compound	symmetry	system	theory	remark	result
tetragonal CdBeGe₂P₄	I-4	substitutional O on the P site	r²SCAN with HSE06 band edges	-	unpaired electron number in the q = +1 state 0.00; unpaired electron number in the q = 0 state 1; unpaired electron number in the q = -1 state 0.00
Ba2LaSbO6	R-3	K on Ba's site	r²SCAN with HSE06 band edges	-	unpaired electron number in the q = +1 state 0.00; unpaired electron number in the q = 0 state 1; unpaired electron number in the q = -1 state 0.00
trigonal Li₄P₂S₆	P-3m1	Li vacancy, Wyckoff position 6h (0.33, 0, 0.5)	r²SCAN with HSE06 band edges	further charges may be stable	unpaired electron number in the q = 0 state 1; unpaired electron number in the q = -1 state 0.00
orthorhombic ordered CdSe₀.₂₅S₀.₇₅	Pmn2₁	substitutional N on the S site, on the 2a site, fractional coordinates 0, 0.83, 0.11	r²SCAN+rVV10 with HSE06 band edges	-	unpaired electron number in the q = +2 state 1; unpaired electron number in the q = +1 state 0.00; unpaired electron number in the q = 0 state 1; unpaired electron number in the q = -1 state 0.00
monoclinic Cu₃InTiTe₄ (copper indium titanium telluride)	P2₁/m	Te vacancy, 2e site (0.53, 0.25, 0.53)	r²SCAN+rVV10 with HSE06 band edges	By its imaginary polar vibration the perfect crystal would distort at 0 K, and these numbers are for the undistorted form	unpaired electron number in the q = +2 state 0.00; unpaired electron number in the q = +1 state 1; unpaired electron number in the q = 0 state 0.00
orthorhombic NaRhZrO₄ (sodium rhodium zirconium oxide)	Imma	Rh-on-Na antisite defect	r²SCAN with HSE06 band edges	further charges may be stable	unpaired electron number in the q = +1 state 3; unpaired electron number in the q = 0 state 2; unpaired electron number in the q = -1 state 1; unpaired electron number in the q = -2 state 0.00; unpaired electron number in the q = -4 state 2
La3AgO6	P2/m	O vacancy, site 2l at 0.5 0.25 0.5	r²SCAN with HSE06 band edges	further charges may be stable	unpaired electron number in the q = +2 state 0.00; unpaired electron number in the q = +1 state 1
rhombohedral Sr₇ZrB₆O₁₈	R-3	substitutional Be on the B site	r²SCAN with HSE06 band edges	-	unpaired electron number in the q = +1 state 0.00; unpaired electron number in the q = 0 state 1; unpaired electron number in the q = -1 state 0.00